Computed values

Compound	Space group	Theory	Bare intraband plasma frequency ħω_p [eV]	Smallest principal value of unscreened ħω_p [eV]	Lowest volume plasmon energy E_p [eV]	Plasmonic FOM (−Re ε/Im ε) at 633 nm	Solar absorptance of an opaque sample [%]	Daylight transmittance of a 10 nm film [%]
tetragonal LaCu4Zn8	I4/mmm, tetragonal	r²SCAN	4.71	4.55	12.67	0.43	30	20